Compound	Symmetry	Theory	Result
V6MoRh	Cmmm	r2SCAN-L	volume of the conventional unit cell (16 atoms) 218.2 Å³
NaB15	#74	PBE+D3	volume of the conventional unit cell 494.7 Å³; number of atoms in the cell 64; volume per atom 7.730 Å³
KCdP	P63/mmc	DFT-PBEsol	volume of the conventional unit cell (6 atoms) 162.8 Å³
KTlSe2	#166	DFT (r2SCAN)	volume of the conventional unit cell (hexagonal axes, 12 atoms) 347.9 Å³
ordered Ga0.4Al0.6P0.2As0.8	#44	DFT-PBEsol	volume of the conventional unit cell (20 atoms) 446.1 Å³; volume per atom 22.31 Å³
Sr2FeCrAsO3	#129	DFT (r2SCAN)	volume of the conventional unit cell 244.2 Å³; number of atoms in the cell 16
Lu	P63/mmc	DFT-PBE	volume of the conventional unit cell 58.39 Å³; number of atoms in the cell 2
Ti3V3Al2C4	P-3m1	DFT (LDA)	volume of the conventional unit cell (Z = 1) 135.6 Å³
ordered Sn0.5Ge0.5Se0.5Te0.5	#6	r2SCAN+rVV10	volume of the conventional unit cell (8 atoms) 223.7 Å³
IrNiCu2	#99	DFT-PBE	volume of the conventional unit cell (4 atoms) 49.68 Å³
Ga4PAsSb2	#25	vdW-DF3-opt2	volume of the conventional unit cell 202.7 Å³; number of formula units Z 1; volume per atom 25.34 Å³
WCu2	#191	BEEF-vdW	volume of the conventional unit cell (Z = 1) 40.29 Å³
ZrSn3O8	#8	hybrid DFT (HSE06)	volume of the conventional unit cell (24 atoms) 339.9 Å³
Sc4Ru	#87	hybrid DFT (HSE06)	volume of the conventional unit cell 217.6 Å³; number of atoms in the cell 10
Ni5SnSb	#123	DFT-PBEsol	volume of the conventional unit cell (7 atoms) 96.00 Å³
L12 Pd3Au	-	MACE-MPA-0 (machine-learned potential)	volume of the conventional unit cell (Z = 1) 64.25 Å³